Computed values

| formula | space group | method | result |
|---|---|---|---|
| In₂RbKAs₂O | Cm | DFT-PBEsol | minimum optical phonon frequency ω_min at the Γ point (imaginary modes negative) 64.99 cm^-1 |
| AuPO₄ | I4̄ | PET-MAD-S 1.6 (machine-learned potential) | minimum optical phonon frequency ω_min at the Γ point (imaginary modes negative) 180.4 cm^-1; isotropic average of the lattice thermal conductivity tensor at 300 K 24.12 W/m·K; lattice thermal conductivity perpendicular to the c axis at 300 K 32.54 W/m·K; κ_L along the c axis at 300 K 7.261 W/m·K; κ_l,avg (300 K, no isotope scattering) 24.12 W/m·K |
| SnCdPbMgTe₄ | P2/m | DFT-PBEsol | minimum optical phonon frequency ω_min at the Γ point (imaginary modes negative) 28.08 cm^-1 |
| V₃P | Pm3̄n | DFT-PBEsol | minimum optical phonon frequency ω_min at the Γ point (imaginary modes negative) 232.0 cm^-1 |